MnNi3Ga (C2/c)
functional: r²SCAN
C11: 310 GPa
C12: 138 GPa
C13: 76.3 GPa
C22: 270 GPa
C23: 120 GPa
C33: 324 GPa

K2C4O2S2·2H2O (P21/c)
functional: r2SCAN+rVV10
C46: 3.2 GPa

Ca6RhGa2 (P-62m)
functional: r²SCAN
C11: 54.1 GPa
C12: 23.4 GPa
C13: 27.3 GPa
C33: 55.5 GPa
C44: 25.3 GPa

defect chalcopyrite cobalt thiogallate
functional: r²SCAN
C11: 73.1 GPa
C12: 37.2 GPa
C13: 39.1 GPa
C33: 81.1 GPa
C44: 43.4 GPa
C66: 45.0 GPa

CoGaCrO4 (P4122)
functional: r2SCAN+U
C11: 331 GPa
C12: 138 GPa
C13: 161 GPa
C33: 297 GPa
C44: 91.5 GPa
C66: 66.5 GPa

Sc2MgZn5 (Amm2)
functional: r²SCAN
C11: 154 GPa
C12: 57.7 GPa
C13: 36.5 GPa
C22: 105 GPa
C23: 66.1 GPa
C33: 128 GPa

Mg6Ga2Al (C2/m)
functional: r²SCAN
C44: 27.6 GPa
C55: 24.6 GPa
C66: 27.5 GPa
C15: -0.2 GPa
C25: -2.8 GPa
C35: -3.5 GPa

Mg2Ir5AlB2 (P4/mbm)
functional: r²SCAN
C11: 387 GPa
C12: 160 GPa
C13: 134 GPa
C33: 488 GPa
C44: 115 GPa
C66: 120 GPa

monoclinic manganese thiogallate
functional: r²SCAN
C46: -9.0 GPa

YAgW2O8 (P-1)
functional: r²SCAN
C11: 194 GPa
C12: 57.4 GPa
C13: 105 GPa
C22: 116 GPa
C23: 54.2 GPa
C33: 229 GPa

Ba2NiTe4O10Cl2 (P-1)
functional: r2SCAN+U
C11: 81.9 GPa
C12: 21.7 GPa
C13: 34.0 GPa
C22: 75.1 GPa
C23: 25.6 GPa
C33: 61.0 GPa

MgCr4S8 (R3m)
functional: r²SCAN
C11: 110 GPa
C12: 40.3 GPa
C13: 38.7 GPa
C33: 92.4 GPa
C44: 36.2 GPa
C14: -5.7 GPa

CuMgMn4O8 (P1)
functional: r2SCAN+U
C44: 66.9 GPa
C55: 69.7 GPa
C66: 24.0 GPa
C14: -3.2 GPa
C15: 4.2 GPa
C16: -0.7 GPa

ordered Ta0.5Nb0.5VNi (Amm2)
functional: r²SCAN
C11: 377 GPa
C12: 145 GPa
C13: 154 GPa
C22: 343 GPa
C23: 152 GPa
C33: 323 GPa

ilmenite-type lithium metaarsenate
functional: r²SCAN
C11: 333 GPa
C12: 119 GPa
C13: 15.5 GPa
C33: 127 GPa
C44: 19.2 GPa
C14: 11.8 GPa

Zn3(HPO4)(SeO3)2·H2O (P-1)
functional: r²SCAN
C45: 2.7 GPa
C46: 0.6 GPa
C56: -6.8 GPa

C9H15CoNO7P2 (Cc)
functional: r2SCAN+rVV10
C11: 61.8 GPa
C12: 17.7 GPa
C13: 26.7 GPa
C22: 40.3 GPa
C23: 11.1 GPa
C33: 65.7 GPa

K4OsO4 (C2/m)
functional: r²SCAN
C44: 17.4 GPa
C55: 20.2 GPa
C66: 6.3 GPa
C15: 8.7 GPa
C25: 4.9 GPa
C35: 16.0 GPa

BaPdGe3 (I4mm)
functional: r²SCAN
C11: 119 GPa
C12: 54.3 GPa
C13: 52.2 GPa
C33: 117 GPa
C44: 43.4 GPa
C66: 38.0 GPa

potassium tetrachlorogallate (KGaCl4) (Pnna)
functional: r2SCAN+rVV10
C44: 3.1 GPa
C55: 5.6 GPa
C66: 11.9 GPa

Zr2Se3 (Cc)
functional: r²SCAN
C44: 51.0 GPa
C55: 51.3 GPa
C66: 42.1 GPa
C15: -1.1 GPa
C25: -1.2 GPa
C35: -1.6 GPa

Zn2PdO4 (Imma)
functional: r²SCAN
C44: 74.1 GPa
C55: 61.6 GPa
C66: 39.9 GPa

β-NaLiSO4 (P31c)
functional: r²SCAN
C11: 67.9 GPa
C12: 24.9 GPa
C13: 30.2 GPa
C33: 104 GPa
C44: 28.1 GPa
C15: -1.8 GPa

Sc4CoZn (F-43m)
functional: r²SCAN
C11: 117 GPa
C12: 53.7 GPa
C44: 24.7 GPa